Computed values

Cs2PbF6 (cesium lead fluoride) (space group P-3m1), external pressure of 3 GPa
functional: PBEsol
static relative permittivity: 7

CsRbCaH4 (cesium rubidium calcium hydride) (space group I4mm)
functional: r²SCAN
static relative permittivity: 8

ordered Mg0.2Zn0.8Te (space group P3m1)
functional: r2SCAN and r2SCAN+rVV10
static relative permittivity: 10

Rb2CaThO4 (rubidium calcium thorium oxide) (space group P2/m), biaxially strained by +2.4% in the (010) plane
functional: PBEsol
static relative permittivity: 17